Simulation summary

## F₈MgSb₂ (space group C2/m, monoclinic)
vdW-DF2 results
cell volume: 329.0 Å³
number of formula units Z: 2

## Pd2PtCu (space group P4/mmm)
r2SCAN meta-GGA results
cell volume (Z = 1): 56.72 Å³

## La₅PSb₄ (space group I4/mmm, tetragonal)
r2SCAN meta-GGA results
cell volume: 677.0 Å³
number of formula units Z: 2
volume per atom: 33.85 Å³

## L12 CuPt₃ (space group Pm3̄m, cubic)
EAM (force field) results
cell volume: 55.66 Å³
number of formula units Z: 1

## Cr₄Ta₅W (space group P4/mmm, tetragonal)
HISS results
cell volume: 150.2 Å³
number of atoms in the cell: 10

## Hg2Cd6S7Se (space group P3m1)
Stillinger-Weber (force field) results
cell volume (16 atoms): 404.1 Å³
volume per atom: 25.25 Å³

## Cs2TiF6 (space group Fm-3m)
DFT-LDA results
cell volume: 653.6 Å³
number of formula units Z: 4

## Na2In2S3Te (space group C2)
DFT-LDA results
cell volume: 431.1 Å³
number of atoms in the cell: 16
volume per atom: 26.94 Å³

## FO₂PbSc (space group P2₁/m, monoclinic)
r²SCANh results
cell volume (Z = 2): 154.5 Å³
volume per atom: 15.45 Å³

## C2SCl4 (space group C2)
r²SCAN+rVV10 results
cell volume: 302.0 Å³
number of formula units Z: 2

## 1T-CrTe2 (space group P-3m1)
rVV10 results
cell volume: 80.49 Å³
number of atoms in the cell: 3

## TiMo (space group Cmmm)
DFT (PBEsol) results
cell volume: 61.58 Å³
number of formula units Z: 2

## Ge₃Pb₂SiSn₄ (space group R3m, rhombohedral)
r2SCAN meta-GGA results
cell volume (hexagonal axes): 931.5 Å³
number of formula units Z: 3

## As₄NiPd₃Zr₃ (space group Pm, monoclinic)
r2SCAN meta-GGA results
cell volume (Z = 1): 195.7 Å³
volume per atom: 17.79 Å³

## CrGaO₆V₂ (space group R3, rhombohedral)
r2SCAN meta-GGA results
cell volume (hexagonal axes, 30 atoms): 297.9 Å³
volume per atom: 9.931 Å³

## Cd₃Mg₃S₂Te₄ (space group P3m1, trigonal)
DFT-LDA results
cell volume: 348.5 Å³
number of formula units Z: 1

## Ni2Si (space group P-62m)
DFT (PBEsol) results
cell volume: 95.87 Å³
number of atoms in the cell: 9

## Fe4NiIr2 (space group C2/c)
r2SCAN meta-GGA results
cell volume (28 atoms): 352.2 Å³
volume per atom: 12.58 Å³

## KNbS₂ (space group P6̄m2, hexagonal)
DFT (PBEsol) results
cell volume (Z = 1): 77.93 Å³

## UO₂(OH)₂·H₂O (space group Ama2, orthorhombic)
r²SCAN+rVV10 results
cell volume (40 atoms): 518.0 Å³

## CoF₈MgZn₂ (space group P1̄, triclinic)
DFT (PBEsol) results
cell volume: 136.8 Å³
number of atoms in the cell: 12

## Bi12TiO20 (space group I23)
DFT (PBEsol) results
cell volume (Z = 2): 1041 Å³

## O₅P₂ (space group P4₁2₁2, tetragonal)
r2SCAN meta-GGA results
cell volume (28 atoms): 280.0 Å³
volume per atom: 10.00 Å³

## As₄Ga₃Mn (space group I4̄2m, tetragonal)
r2SCAN meta-GGA results
cell volume: 367.4 Å³
number of atoms in the cell: 16

## C₂TiVW₂ (space group Pm, monoclinic)
PET-MAD-S 1.6 (machine-learned potential) results
cell volume: 72.33 Å³
number of atoms in the cell: 6
volume per atom: 12.06 Å³

## HfSr₂Te₄ (space group Pbam, orthorhombic)
r²SCAN+rVV10 results
cell volume (Z = 2): 485.7 Å³

## cubic perovskite O₃PbSn
CHGNet 0.3.0 (machine-learned potential) results
cell volume (Z = 1): 70.27 Å³

## Nb2NiSe6 (space group C2/m)
r²SCAN+rVV10 results
cell volume (Z = 2): 385.9 Å³

## AlGeLa (space group I4₁md, tetragonal)
PBE+D3(BJ) results
cell volume (Z = 4): 273.7 Å³

## Rh (space group Fm-3m)
MEAM (force field) results
cell volume: 54.87 Å³
number of atoms in the cell: 4
volume per atom: 13.72 Å³

## Au₂FeMn (space group Fm3̄m, cubic)
r²SCAN+rVV10 results
cell volume (Z = 4): 250.7 Å³

## PbSSnTe (space group P2₁/m, monoclinic)
DFT-LDA results
cell volume: 218.5 Å³
number of formula units Z: 2